First-principles data

With r²SCAN+SOC, we obtain for conduction-band electrons in hexagonal Na3Sb in P6_3/mmc a (PF/τ)_max (900 K, abs(S) ≥ 100 μV/K) of 7.3 ×10¹⁰ W/(m K² s).